{"compound": "intermetallic ScHfSn(1 0 0) surface", "space_group": "P4/nmm, No. 129", "system": "6.3 Å film", "method": "rev-vdW-DF2", "remark": "doubtful: it includes the strain energy of another functional's geometry", "specific surface energy [J/m²]": 1.7}
{"compound": "SrPdIn", "space_group": "Pnma", "system": "(100) surface, ending in Sr over In", "method": "r²SCAN", "surface relaxation Δz of the outer Sr atoms (relative to the slab center, outward positive) [Å]": -0.12}
{"compound": "brownmillerite C4AF", "method": "r2SCAN+U", "stiffness matrix element C44 [GPa]": 68.9, "stiffness matrix element C55 [GPa]": 68.5, "stiffness matrix element C66 [GPa]": 81.0}
{"compound": "orthorhombic diantimony trisulfide", "system": "2D form, 1 layer", "method": "rev-vdW-DF2", "hole effective mass mh* harmonically averaged over directions [m_e]": 1.440}